First-principles data

r2SCAN+rVV10 run on PbSbF7 in P-1, #2 finished: isochoric molar heat capacity at 50 K = 52.2 J/(mol K), isochoric molar heat capacity at 100 K = 103.5 J/(mol K), isochoric molar heat capacity at 200 K = 160.2 J/(mol K), isochoric molar heat capacity at 298 K = 186.3 J/(mol K), isochoric molar heat capacity at 600 K = 213.3 J/(mol K), isochoric molar heat capacity at 1000 K = 220.5 J/(mol K)
DFT-r2SCAN run on NaBa3PdO6 in R-3c, #167 finished: isochoric molar heat capacity at 50 K = 54 J/(mol K), isochoric molar heat capacity at 100 K = 122 J/(mol K), isochoric molar heat capacity at 200 K = 204 J/(mol K), isochoric molar heat capacity at 298 K = 236 J/(mol K), isochoric molar heat capacity at 600 K = 264 J/(mol K), isochoric molar heat capacity at 1000 K = 271 J/(mol K)
DFT-r2SCAN run on ScSi4B18C in C2/m, #12 finished: isochoric molar heat capacity at 50 K = 14 J/(mol K), isochoric molar heat capacity at 100 K = 58 J/(mol K), isochoric molar heat capacity at 200 K = 180 J/(mol K), isochoric molar heat capacity at 298 K = 302 J/(mol K), isochoric molar heat capacity at 600 K = 487 J/(mol K), isochoric molar heat capacity at 1000 K = 554 J/(mol K)
DFT-r2SCAN run on NaClO4·H2O in C2/c finished: isochoric molar heat capacity at 50 K = 42.3 J/(mol K), isochoric molar heat capacity at 100 K = 74.7 J/(mol K), isochoric molar heat capacity at 200 K = 113.4 J/(mol K), isochoric molar heat capacity at 298 K = 138.6 J/(mol K), isochoric molar heat capacity at 600 K = 178.2 J/(mol K), isochoric molar heat capacity at 1000 K = 197.1 J/(mol K)